Calculated properties

At the r2SCAN+rVV10 level, a-Al₀.₆₁P₀.₁₇B₀.₁₄Si₀.₀₈O₁.₇₁ (remark: a learned potential made the glass; this method failed its lab check; its conductivities tend to be low) shows a κ_AF at 300 K of 1.08 W/(m·K) and an α(300 K) of 0.485 mm²/s.
According to r2SCAN+rVV10, a-Ge₀.₂₆Te₀.₃₄Se₀.₄ (remark: a learned potential made the glass; this method failed its lab check; its conductivities tend to be low) has a κ_AF at 300 K of 0.132 W/(m·K) and an α(300 K) of 0.109 mm²/s.
According to r2SCAN+rVV10, a-Ge₀.₃₇Te₀.₅₆Se₀.₀₇ (remark: a learned potential made the glass; this method failed its lab check; its conductivities tend to be low) has a κ_AF at 300 K of 0.138 W/(m·K) and an α(300 K) of 0.112 mm²/s.
At the r2SCAN+rVV10 level, a-Sn₀.₃₈In₀.₃₅Si₀.₂₇O₁.₈₂₅ (remark: a learned potential made the glass; this method failed its lab check; its conductivities tend to be low) shows a κ_AF at 300 K of 0.669 W/(m·K) and an α(300 K) of 0.290 mm²/s.
At the r2SCAN+rVV10 level, amorphous In51Si26Sn23 oxide (remark: a learned potential made the glass; this method failed its lab check; its conductivities tend to be low) shows a κ_AF at 300 K of 0.641 W/(m·K) and an α(300 K) of 0.278 mm²/s.
According to r2SCAN+rVV10, a-Hf₀.₆La₀.₄O₁.₈ (remark: a learned potential made the glass; this method failed its lab check; its conductivities tend to be low) has a κ_AF at 300 K of 0.752 W/(m·K) and an α(300 K) of 0.324 mm²/s.
At the r2SCAN+rVV10 level, a-Ti₀.₂₃Ta₀.₂₂Te₀.₅₅O₂.₁₁ (remark: a learned potential made the glass; this method failed its lab check; its conductivities tend to be low) shows a κ_AF at 300 K of 0.602 W/(m·K) and an α(300 K) of 0.280 mm²/s.
According to r2SCAN+rVV10, a-SiMgOxNy (Si:Mg = 53:47, O:N = 57:43) (remark: a learned potential made the glass; this method failed its lab check; its conductivities tend to be low) has a κ_AF at 300 K of 1.19 W/(m·K) and an α(300 K) of 0.526 mm²/s.
At the r2SCAN+rVV10 level, a-Zr₀.₃₇Al₀.₃₄Ta₀.₂₉O₁.₉₇₅ (remark: a learned potential made the glass; this method failed its lab check; its conductivities tend to be low) shows a κ_AF at 300 K of 0.888 W/(m·K) and an α(300 K) of 0.370 mm²/s.
At the r2SCAN+rVV10 level, amorphous Al39Zn35In26 oxide (remark: a learned potential made the glass; this method failed its lab check; its conductivities tend to be low) shows a κ_AF at 300 K of 0.839 W/(m·K) and an α(300 K) of 0.325 mm²/s.
According to r2SCAN+rVV10, a-B₀.₅₁Ti₀.₂₅Al₀.₂₄O₁.₆₂₅ (remark: a learned potential made the glass; this method failed its lab check; its conductivities tend to be low) has a κ_AF at 300 K of 0.850 W/(m·K) and an α(300 K) of 0.399 mm²/s.
At the r2SCAN+rVV10 level, glassy Hf₁₇.₇Ta₁₃.₄O₆₈.₉ (remark: a learned potential made the glass; this method failed its lab check; its conductivities tend to be low) shows a κ_AF at 300 K of 0.728 W/(m·K) and an α(300 K) of 0.310 mm²/s.
According to r2SCAN+rVV10, a-Ta₀.₃₈Al₀.₃₁Hf₀.₃₁O₂.₀₃₅ (remark: a learned potential made the glass; this method failed its lab check; its conductivities tend to be low) has a κ_AF at 300 K of 0.740 W/(m·K) and an α(300 K) of 0.317 mm²/s.